Computed values

Task: estimate the r²SCAN+rVV10 result for C6H6AgLiN4 in P2_1/c.
Answer: Bader partial charge averaged over Li sites 0.91 e, Bader partial charge averaged over Ag sites 0.48 e, Bader partial charge averaged over C sites 0.62 e, Bader partial charge averaged over N sites -1.44 e and Bader partial charge averaged over H sites 0.11 e

Task: estimate the r²SCAN+rVV10 result for Fr2Mg3S4 in Ibam.
Answer: Bader partial charge averaged over Fr sites 0.82 e, Bader partial charge averaged over Mg sites 1.66 e and Bader partial charge averaged over S sites -1.66 e

Task: estimate the r²SCAN result for MgHfPt6 in P4/mmm.
Answer: Bader partial charge averaged over Mg sites 1.65 e, Bader partial charge averaged over Hf sites 2.00 e and Bader partial charge averaged over Pt sites -0.61 e

Q: What does r²SCAN give for Ba2Pd6AgB in R-3m?
A: The Bader partial charge averaged over Ba sites is 1.27 e, the Bader partial charge averaged over Pd sites is -0.41 e, the Bader partial charge averaged over Ag sites is -0.33 e and the Bader partial charge averaged over B sites is 0.23 e.

Q: What does r²SCAN give for Sr2NiSn3 in Fmmm?
A: The Bader partial charge averaged over Sr sites is 1.41 e, the Bader partial charge averaged over Ni sites is -0.62 e and the Bader partial charge averaged over Sn sites is -0.73 e.

Task: estimate the r²SCAN result for ordered Mg0.8Zn0.2Pt in P4/mmm.
Answer: Bader partial charge averaged over Mg sites 1.62 e, Bader partial charge averaged over Pt sites -1.43 e and Bader partial charge averaged over Zn sites 0.67 e

Task: estimate the r²SCAN result for MnCoPt6 in P4/mmm.
Answer: Bader partial charge averaged over Mn sites 1.13 e, Bader partial charge averaged over Co sites 0.79 e and Bader partial charge averaged over Pt sites -0.32 e

Q: What does r²SCAN give for Ca2Pd5Ga5 in Pmmm?
A: The Bader partial charge averaged over Ca sites is 1.43 e, the Bader partial charge averaged over Pd sites is -0.70 e and the Bader partial charge averaged over Ga sites is 0.13 e.